First-principles data

Sn2InBiTe4 in I-4m2, #119
functional: r2SCAN+rVV10
interband contribution to ε2 at 3 eV: 13
interband contribution to ε2 at 5 eV: 2.6

Rh4Ni in Immm, #71
functional: r2SCAN + spin-orbit coupling
m_orb(Ni) for M ∥ b: 0.061 Bohr magnetons
orbital moment μL of Ni for spins parallel to the c axis: 0.059 Bohr magnetons

KHgMnCl5 in C2/c
functional: r2SCAN+U+rVV10
Mn-projected spin moment magnitude from a calculation with spin-orbit coupling: 4.32 Bohr magnetons

Ag2IrLa8 in C2/m, #12
functional: r2SCAN meta-GGA
D(EF) with spin-orbit interaction: 0.96 per eV per atom